Calculated properties

Crystal, Symmetry, Theory, Result
Pb2ZrSnO6, P4/mmm, PBEsol, cell volume V 138.2 Å³; number of formula units Z 1; volume per atom 13.82 Å³
rhombohedral Ba₂MgPd, R3m, MACE-MPA-0 (machine-learned potential), "unit cell volume (hexagonal axes, Z = 3) 493.9 Å³"
orthorhombic HfSnZnN, Cmcm, SOGGA11, unit cell volume (Z = 4) 302.8 Å³
tetragonal Ti₄FeCo₃, P4/mmm, EAM (force field), unit cell volume 113.2 Å³; number of atoms in the cell 8
Ac4BCl5, Immm, r²SCAN+rVV10, unit cell volume (Z = 2) 614.0 Å³
trigonal Pb₅Ge₇, P3, LDA, unit-cell volume (Z = 1) 333.0 Å³
rhombohedral ZnPbF₆, R-3, HSE06, cell volume V (hexagonal axes) 362.8 Å³; number of atoms in the cell 24
orthorhombic IrAgCuIn, Pmmm, PBEsol, unit cell volume 61.24 Å³; number of atoms in the cell 4
orthorhombic KZnPuSe₃, Cmcm, r²SCAN+rVV10, unit cell volume 666.2 Å³; number of formula units Z 4
trigonal InGaAlP₃, P3m1, PBEsol, conventional cell volume 131.5 Å³; number of atoms in the cell 6
triclinic CuMn₂(PO₄)₃, P-1, r²SCAN+U, cell volume V 415.8 Å³; number of formula units Z 2
orthorhombic AlB₅As₆, Amm2, GFN1-xTB (tight binding), conventional cell volume (24 atoms) 419.0 Å³
rhombohedral CdZn₄Se₄Te, R3m, MACE-MPA-0+D3(BJ) (machine-learned potential), "unit-cell volume (hexagonal axes, 30 atoms) 747.5 Å³"
monoclinic CsAlTe₃, P2₁/c, r2SCAN, unit cell volume (Z = 4) 833.2 Å³
pyrite PtP₂, -, PET-MAD-S 1.6 (machine-learned potential), cell volume (12 atoms) 188.3 Å³; volume per atom 15.69 Å³
tetragonal Au₄Si, I-42m, HSE06, volume of the unit cell (10 atoms) 180.3 Å³